We ran DFT-r2SCAN on CaPd6Sb (P4/mmm) and found that its per-atom electron population of the occupied Pd(4d) states is 9.4, its occupied Pd 4d band center relative to the Fermi level is -2.55 eV, its per-atom electron population of the occupied Sb(5s) states is 1.6, its occupied Sb 5s band center relative to the Fermi level is -9.72 eV, its per-atom electron population of the occupied Sb(5p) states is 3.0 and its occupied Sb 5p band center relative to the Fermi level is -4.99 eV. When LaPtAl$_3$ (I4mm) (lattice parameters set to SrPtAl$_3$ values) is calculated with DFT-r2SCAN, the bulk resistivity × MFP, c direction is 17.08 10⁻¹⁶ Ω m². We ran PET-MAD-S 1.6 (machine-learned potential) on Hf$_3$Ti$_2$W (Cmmm) and found that its volume per atom is 19.6 Å³ per atom. We ran DFT-r2SCAN on MnPdGe (P-62m) (remark: without LO-TO splitting) and found that its ω$_{max}$(Γ) is 241 cm-1. When Hf$_3$NbRh$_{12}$ (Im$\bar{3}$m) (under 6 GPa pressure) is calculated with DFT-r2SCAN, the density of states within about 0.4 eV of the Fermi energy is 0.735 states/eV per atom. When RbKCuBr4 (P21/m) is calculated with DFT-HSE06, the largest unsigned sphere-projected magnetic moment among copper sites is 0.56 μB and the largest unsigned sphere-projected magnetic moment among bromine sites is 0.10 μB. We ran DFT-PBEsol on K$_3$ZnF$_6$ (P$\bar{1}$) (under biaxial strain of +3% in the (001) plane) and found that its lowest Γ-point phonon frequency excluding acoustic modes (imaginary reported as negative) is 30.82 cm-1. When a-As$_{38}$Se$_{62}$ is calculated with r2SCAN+rVV10 (remark: a learned potential made the glass; this method failed its lab check; its conductivities tend to be low), the harmonic (Allen-Feldman) thermal conductivity at 600 K is 0.157 W/m·K. We ran DFT-r2SCAN on Zr$_3$NiS (Pnma) and found that its mean Bader basin volume V$_{Bader}$ of Zr is 16.6 Å^3, its mean Bader basin volume V$_{Bader}$ of Ni is 21.6 Å^3 and its mean Bader basin volume V$_{Bader}$ of S is 21.3 Å^3. We ran r2SCAN with HSE06 band edges on the V$_{La}$ defect in La$_2$ScAlO$_6$ (P2$_1$/c) (at the allowed chemical potentials that minimize its formation energy) (remark: further charges may be stable) and found that its defect formation energy with E$_F$ halfway between the VBM and CBM is -0.27 eV. When Cs$_3$Dy$_3$ZrS$_8$ (R$\bar{3}$m) is calculated with r2SCAN+rVV10, the mean Bader basin volume V$_{Bader}$ of Cs is 35.6 Å^3, the mean Bader basin volume V$_{Bader}$ of Dy is 15.7 Å^3, the mean Bader basin volume V$_{Bader}$ of Zr is 12.7 Å^3 and the mean Bader basin volume V$_{Bader}$ of S is 32.1 Å^3. We ran DFT-r2SCAN on Ti$_2$SiGeO$_8$ (I$\bar{4}$m2) and found that its effective mass of electrons is 3.59 mₑ. When interstitial H in BaSr2O3 (P-3m1) (in the growth that favours it most) is calculated with r2SCAN with HSE06 band edges (remark: further charges may be stable), the defect formation energy at the valence band maximum (q = +1) is -1.50 eV and the defect formation energy at the valence band maximum (q = -1) is 4.79 eV. When Zn$_3$BeSe$_4$ (P$\bar{4}$3m) is calculated with DFT-r2SCAN, the zz component of the Zn electric-field-gradient tensor in its principal axis system is 1.80 ×10²¹ V/m², the η of the EFG at Zn is 0.00, the magnitude of the Zn quadrupole coupling constant is 5.31 MHz, the highest ν$_{NQR}$(Zn) is 1.59 MHz, the zz component of the Be electric-field-gradient tensor in its principal axis system is 0.00 ×10²¹ V/m² and the zz component of the Se electric-field-gradient tensor in its principal axis system is 1.39 ×10²¹ V/m². We ran DFT-r2SCAN on Ti$_6$FeAs$_2$ (P$\bar{6}$2m) and found that its shear modulus is 79.1 GPa, its Young's modulus is 200 GPa, its Poisson's ratio σ is 0.26, its volumetric mass density is 5.86 g/cm³, its bulk modulus is 139 GPa and its universal anisotropic index is 0.28. We ran DFT-r2SCAN on TiNbCP (P$\bar{3}$m1) and found that its interband part of Im ε(ω) at a photon energy of 0.5 eV is 67, its interband part of Im ε(ω) at a photon energy of 0.75 eV is 50, its interband part of Im ε(ω) at a photon energy of 1 eV is 40, its interband part of Im ε(ω) at a photon energy of 1.25 eV is 32, its interband part of Im ε(ω) at a photon energy of 1.5 eV is 28 and its interband part of Im ε(ω) at a photon energy of 2 eV is 20.